{"compound": "trigonal Ni3 Pt1 S6 Tl2", "space_group": "P3̄m1", "method": "r²SCAN", "unit cell volume [Å³]": 245.5, "number of formula units Z": 1}
{"compound": "tetragonal Co1 Hg4 Y5", "space_group": "P4/mmm", "method": "GGA-PBEsol", "unit cell volume (10 atoms) [Å³]": 232.7}
{"compound": "cubic C6 Co1 Mn22", "space_group": "Fm3̄m", "method": "r²SCAN", "unit-cell volume [Å³]": 1226, "number of formula units Z": 4}
{"compound": "tetragonal As2 Ca1 Sn1", "space_group": "I4̄2d", "method": "r²SCAN", "cell volume [Å³]": 476.4, "number of formula units Z": 4}
{"compound": "cubic In2 Pu1", "space_group": "Fd3̄m", "method": "r²SCAN", "cell volume (24 atoms) [Å³]": 612.0}
{"compound": "layered Li₂MnO₃", "space_group": "C2/m", "method": "r2SCAN+U", "cell volume (24 atoms) [Å³]": 197.3}
{"compound": "defect chalcopyrite CdIn2Se4", "space_group": "I-4", "method": "GGA-PBE", "unit-cell volume (14 atoms) [Å³]": 425.6}
{"compound": "Y2MnS4", "space_group": "Cmc21", "method": "r2SCAN+rVV10", "volume of the unit cell [Å³]": 596.1, "number of atoms in the cell": 28}
{"compound": "monoclinic Bi4 Pb7 Se13", "space_group": "C2/m", "method": "revPBE", "unit cell volume (48 atoms) [Å³]": 1527, "volume per atom [Å³]": 31.81}
{"compound": "cubic Ga4 Mg1 O8 Zn1", "space_group": "F4̄3m", "method": "MACE-MPA-0 (machine-learned potential)", "cell volume [Å³]": 603.6, "number of formula units Z": 4}
{"compound": "rhombohedral Li1 Se2 Yb1", "space_group": "R3̄m", "method": "GGA-PBEsol", "volume of the unit cell (hexagonal axes) [Å³]": 257.8, "number of atoms in the cell": 12, "volume per atom [Å³]": 21.48}
{"compound": "GaAlO3", "space_group": "R3m", "method": "SevenNet-0 (machine-learned potential)", "unit cell volume (hexagonal axes) [Å³]": 148.0, "number of formula units Z": 3}
{"compound": "rhombohedral Ge1 Mg1 O6 Si1 Zn1", "space_group": "R3", "method": "rigid-ion Morse (force field)", "cell volume (hexagonal axes) [Å³]": 284.3, "number of atoms in the cell": 30}
{"compound": "monoclinic Nb3 Sc1", "space_group": "P2/m", "method": "GGA-PBEsol", "unit-cell volume (Z = 1) [Å³]": 73.39}
{"compound": "HfZrRe4", "space_group": "P63mc", "method": "PET-MAD-S 1.6 (machine-learned potential)", "unit-cell volume (12 atoms) [Å³]": 206.9}
{"compound": "trigonal Ge3 O8 Si1", "space_group": "P3m1", "method": "rigid-ion Morse (force field)", "volume of the conventional unit cell (12 atoms) [Å³]": 237.9}
{"compound": "RbSrLaMoO6", "space_group": "F-43m", "method": "MACE-MPA-0 (machine-learned potential)", "unit cell volume [Å³]": 640.5, "number of atoms in the cell": 40}
{"compound": "trigonal Al2 F9 Fe1", "space_group": "P3̄m1", "method": "r2SCAN+U", "cell volume V (Z = 1) [Å³]": 150.2, "volume per atom [Å³]": 12.52}
{"compound": "monoclinic Au1 O4 P1", "space_group": "C2/c", "method": "SevenNet-0 (machine-learned potential)", "volume of the conventional unit cell (24 atoms) [Å³]": 362.3}
{"compound": "hexagonal Ba1 Pt5", "space_group": "P6/mmm", "method": "r²SCAN", "conventional cell volume [Å³]": 116.2, "number of formula units Z": 1}
{"compound": "KNb4O5F", "space_group": "P4/mmm", "method": "r²SCAN", "unit cell volume [Å³]": 145.2, "number of formula units Z": 1}
{"compound": "trigonal K1 O6 Rb3 Te2", "space_group": "P3̄", "method": "r2SCAN+rVV10", "conventional cell volume [Å³]": 254.9, "number of formula units Z": 1, "volume per atom [Å³]": 21.24}
{"compound": "CaMg7Cd8Te4Se12", "space_group": "P1", "method": "HSEsol", "volume of the conventional unit cell [Å³]": 924.2, "number of atoms in the cell": 32}
{"compound": "cubic Bi1 Cs6 F1 Te1", "space_group": "F4̄3m", "method": "r²SCAN", "cell volume [Å³]": 1647, "number of atoms in the cell": 36, "volume per atom [Å³]": 45.75}